Calculated properties

K4SnBr6 (space group No. 167) | r²SCAN+rVV10 | Sn–Br nearest-neighbor distance 2.95 angstrom | K–Br nearest-neighbor distance 3.25 angstrom
Ni3Si2 (space group No. 63) | r2SCAN meta-GGA | Ni–Si nearest-neighbor distance 2.24 angstrom
MoB2 (space group No. 194) | r2SCAN meta-GGA | B–B nearest-neighbor distance 1.74 angstrom | Mo–B nearest-neighbor distance 2.22 angstrom
LiNi3Ge (space group Cmcm) | r2SCAN meta-GGA | Li–Ni nearest-neighbor distance 2.42 angstrom | Ni–Ge nearest-neighbor distance 2.42 angstrom
Co2Ni5Pd (space group No. 55) | r2SCAN meta-GGA | Co–Ni nearest-neighbor distance 2.43 angstrom | Ni–Ni nearest-neighbor distance 2.45 angstrom | Ni–Pd nearest-neighbor distance 2.53 angstrom
Ho3Pd2Ga9 (space group No. 71) | r2SCAN meta-GGA | Ga–Ga nearest-neighbor distance 2.49 angstrom | Pd–Ga nearest-neighbor distance 2.58 angstrom | Ho–Pd nearest-neighbor distance 3.03 angstrom | Ho–Ga nearest-neighbor distance 3.05 angstrom
CaLa2Mg6 (space group No. 191) | r2SCAN meta-GGA | Mg–Mg nearest-neighbor distance 3.09 angstrom | Ca–Ca nearest-neighbor distance 3.44 angstrom | La–La nearest-neighbor distance 3.44 angstrom
VPt6Au (space group No. 123) | r2SCAN meta-GGA | Pt–Pt nearest-neighbor distance 2.71 angstrom | V–Pt nearest-neighbor distance 2.71 angstrom | Pt–Au nearest-neighbor distance 2.77 angstrom
Cu2ZnSiTeSe3 (space group Cm) | r2SCAN meta-GGA | Si–Se nearest-neighbor distance 2.31 angstrom | Cu–Se nearest-neighbor distance 2.40 angstrom | Zn–Se nearest-neighbor distance 2.48 angstrom | Si–Te nearest-neighbor distance 2.52 angstrom
HoErNCl3 (space group No. 12) | r²SCAN+rVV10 | Er–N nearest-neighbor distance 2.20 angstrom | Ho–N nearest-neighbor distance 2.26 angstrom | Er–Cl nearest-neighbor distance 2.70 angstrom | Ho–Cl nearest-neighbor distance 2.74 angstrom
PbSi7P10 (space group No. 1) | r2SCAN meta-GGA | Si–P nearest-neighbor distance 2.22 angstrom | Pb–P nearest-neighbor distance 2.78 angstrom
Mg2CuAuSb2 (space group No. 6) | r2SCAN meta-GGA | Cu–Sb nearest-neighbor distance 2.65 angstrom | Mg–Cu nearest-neighbor distance 2.71 angstrom | Mg–Au nearest-neighbor distance 2.73 angstrom | Au–Sb nearest-neighbor distance 2.76 angstrom